Simulation summary

- In3IrLa3Ge2 (P-62m, #189): r2SCAN field gradient Vzz (La) -2.80 ×10²¹ V/m², quadrupole coupling size (La) 14.0 MHz, highest NQR line (La) 2.79 MHz, field gradient Vzz (In) -16.4 ×10²¹ V/m², field gradient's asymmetry (In) 0.25
- RhNiSc2 (P4/mmm, #123): r2SCAN field gradient Vzz (Sc) -1.30 ×10²¹ V/m², field gradient's asymmetry (Sc) 0.43, quadrupole coupling size (Sc) 6.90 MHz, highest NQR line (Sc) 1.45 MHz, field gradient Vzz (Ni) -0.07 ×10²¹ V/m², field gradient's asymmetry (Ni) 0.00
- SnHfTl2S5 (Cmc2_1, #36): r2SCAN+rVV10 field gradient Vzz (Hf) 8.35 ×10²¹ V/m², field gradient's asymmetry (Hf) 0.61, quadrupole coupling size (Hf) 680 MHz, highest NQR line (Hf) 140 MHz, field gradient Vzz (Sn) -15.3 ×10²¹ V/m², field gradient's asymmetry (Sn) 0.12
- Ba2PH (P21/c): r2SCAN+rVV10 field gradient Vzz (P) 1.21 ×10²¹ V/m², field gradient's asymmetry (P) 0.35, field gradient Vzz (H) -0.079 ×10²¹ V/m², field gradient's asymmetry (H) 0.70, quadrupole coupling size (H) 0.0055 MHz, highest NQR line (H) 0.005 MHz
- CuCaCl4 (P2_1/c, #14): r2SCAN+U+rVV10 field gradient Vzz (Ca) -2.25 ×10²¹ V/m², field gradient's asymmetry (Ca) 0.65, quadrupole coupling size (Ca) 2.22 MHz, highest NQR line (Ca) 0.454 MHz, field gradient Vzz (Cu) -14.3 ×10²¹ V/m², field gradient's asymmetry (Cu) 0.14
- Y2Ni2Ag (Cmmm): r2SCAN field gradient Vzz (Ag) -10.8 ×10²¹ V/m², field gradient's asymmetry (Ag) 0.30
- TiNi4Zn5 (P4/mmm): r2SCAN field gradient Vzz (Ti) 2.06 ×10²¹ V/m², field gradient's asymmetry (Ti) 0.00, quadrupole coupling size (Ti) 12.3 MHz, highest NQR line (Ti) 2.63 MHz
- CuRh4Hf5 (P4/mmm, #123): r2SCAN field gradient Vzz (Cu) 2.24 ×10²¹ V/m², field gradient's asymmetry (Cu) 0.00, quadrupole coupling size (Cu) 11.9 MHz, highest NQR line (Cu) 5.96 MHz
- CaBF5 (C2/c, #15): r2SCAN field gradient Vzz (Ca) -7.10 ×10²¹ V/m², field gradient's asymmetry (Ca) 0.15, quadrupole coupling size (Ca) 7.00 MHz, highest NQR line (Ca) 1.50 MHz, field gradient Vzz (B) -0.113 ×10²¹ V/m², field gradient's asymmetry (B) 0.71
- La2GeSi (Cmc21): r2SCAN field gradient Vzz (Ge) -9.89 ×10²¹ V/m², field gradient's asymmetry (Ge) 0.64, quadrupole coupling size (Ge) 46.8 MHz, highest NQR line (Ge) 7.55 MHz, field gradient Vzz (Si) -3.97 ×10²¹ V/m², field gradient's asymmetry (Si) 0.60
- VTlK2Cl6 (P-1, #2): r2SCAN+U+rVV10 field gradient Vzz (K) 0.98 ×10²¹ V/m², field gradient's asymmetry (K) 0.60, quadrupole coupling size (K) 1.43 MHz, highest NQR line (K) 0.760 MHz, field gradient Vzz (Tl) 5.88 ×10²¹ V/m², field gradient's asymmetry (Tl) 0.68
- Al3AgCu4La2 (P-4m2, #115): r2SCAN field gradient Vzz (La) -6.36 ×10²¹ V/m², field gradient's asymmetry (La) 0.55, quadrupole coupling size (La) 31.7 MHz, highest NQR line (La) 6.57 MHz, field gradient Vzz (Ag) 11.5 ×10²¹ V/m², field gradient's asymmetry (Ag) 0.00